{"compound": "monoclinic C7H5ClN4O", "space_group": "P2_1/c", "method": "r2SCAN+rVV10", "electron density-of-states effective mass [m_0]": 6.8, "effective DOS Nc (T = 300 K) [cm^-3]": 4.5e+20, "ΔE to next CB [eV]": 0.00, "hole effective mass [m_0]": 15, "density of states effective mass of holes [m_0]": 11, "effective density of states at the valence band edge at room temperature [cm^-3]": 9e+20}
{"compound": "CsAlCr2O8", "space_group": "C2/m", "method": "DFT (r2SCAN)", "electron density-of-states effective mass [m_0]": 7.0, "effective DOS Nc (T = 300 K) [cm^-3]": 4.6e+20, "ΔE to next CB [eV]": 0.11, "hole effective mass [m_0]": 3.1, "density of states effective mass of holes [m_0]": 4.3, "effective density of states at the valence band edge at room temperature [cm^-3]": 2.3e+20}
{"compound": "trigonal Ce2O2S", "space_group": "P-3m1", "method": "DFT (r2SCAN)", "electron density-of-states effective mass [m_0]": 2.1, "effective DOS Nc (T = 300 K) [cm^-3]": 7.9e+19, "energy separation to the next conduction band of the same spin [eV]": 0.41, "spin splitting between the conduction band edges [eV]": 0.45, "hole effective mass [m_0]": 5.8, "density of states effective mass of holes [m_0]": 3.1}
{"compound": "SrTiO3", "space_group": "R-3", "method": "DFT (r2SCAN)", "electron density-of-states effective mass [m_0]": 16, "effective DOS Nc (T = 300 K) [cm^-3]": 1.7e+21, "ΔE to next CB [eV]": 0.06, "hole effective mass [m_0]": 4.4, "density of states effective mass of holes [m_0]": 16, "effective density of states at the valence band edge at room temperature [cm^-3]": 1.7e+21}
{"compound": "tetragonal Zn2CdMgO4", "space_group": "I-42m", "method": "DFT (r2SCAN)", "electron density-of-states effective mass [m_0]": 0.23, "effective DOS Nc (T = 300 K) [cm^-3]": 2.8e+18, "ΔE to next CB [eV]": 4.32, "hole effective mass [m_0]": 1.8, "density of states effective mass of holes [m_0]": 2.0, "effective density of states at the valence band edge at room temperature [cm^-3]": 7.2e+19}
{"compound": "Ge5Te4S", "space_group": "Imm2", "method": "r2SCAN+rVV10", "electron density-of-states effective mass [m_0]": 0.98, "effective DOS Nc (T = 300 K) [cm^-3]": 2.4e+19, "ΔE to next CB [eV]": 0.09, "hole effective mass [m_0]": 0.15, "density of states effective mass of holes [m_0]": 0.27, "effective density of states at the valence band edge at room temperature [cm^-3]": 3.6e+18}
{"compound": "La3BeTiS7", "space_group": "P63", "method": "DFT (r2SCAN)", "electron density-of-states effective mass [m_0]": 8.7, "effective DOS Nc (T = 300 K) [cm^-3]": 6.4e+20, "energy separation to the next conduction band of the same spin [eV]": 0.00, "hole effective mass [m_0]": 1.7, "density of states effective mass of holes [m_0]": 4.5, "effective density of states at the valence band edge at room temperature [cm^-3]": 2.4e+20}
{"compound": "trigonal SnScCsCl6", "space_group": "P312", "method": "r2SCAN+rVV10", "electron density-of-states effective mass [m_0]": 31, "effective DOS Nc (T = 300 K) [cm^-3]": 4.4e+21, "ΔE to next CB [eV]": 0.00, "hole effective mass [m_0]": 17, "density of states effective mass of holes [m_0]": 14, "effective density of states at the valence band edge at room temperature [cm^-3]": 1.3e+21}
{"compound": "G-La2Si2O7", "space_group": "P21/c", "method": "DFT (r2SCAN)", "electron density-of-states effective mass [m_0]": 11, "effective DOS Nc (T = 300 K) [cm^-3]": 9.1e+20, "ΔE to next CB [eV]": 0.00, "hole effective mass [m_0]": 7.5, "density of states effective mass of holes [m_0]": 13, "effective density of states at the valence band edge at room temperature [cm^-3]": 1.2e+21}
{"compound": "cubic PdCa8N4", "space_group": "F-43m", "method": "DFT (r2SCAN)", "electron density-of-states effective mass [m_0]": 8.4, "effective DOS Nc (T = 300 K) [cm^-3]": 6.2e+20, "ΔE to next CB [eV]": 0.00, "hole effective mass [m_0]": 0.18, "density of states effective mass of holes [m_0]": 0.14, "effective density of states at the valence band edge at room temperature [cm^-3]": 1.4e+18}
{"compound": "monoclinic NpScRb2Te4", "space_group": "P2/m", "method": "r2SCAN+rVV10", "electron density-of-states effective mass [m_0]": 1.2, "effective DOS Nc (T = 300 K) [cm^-3]": 3.1e+19, "energy separation to the next conduction band of the same spin [eV]": 0.03, "hole effective mass [m_0]": 0.68, "density of states effective mass of holes [m_0]": 1.7, "effective density of states at the valence band edge at room temperature [cm^-3]": 5.7e+19}
{"compound": "monoclinic CuCaBaO3", "space_group": "C2/m", "method": "DFT (r2SCAN)", "electron density-of-states effective mass [m_0]": 6.2, "effective DOS Nc (T = 300 K) [cm^-3]": 3.9e+20, "energy separation to the next conduction band of the same spin [eV]": 0.00, "hole effective mass [m_0]": 0.79, "density of states effective mass of holes [m_0]": 3.5, "effective density of states at the valence band edge at room temperature [cm^-3]": 1.6e+20}